formula  symmetry  case  theory  WF [eV]
La6Rh5 intermetallic  P-31m, No. 162  (11-20)-oriented surface  LDA  2.52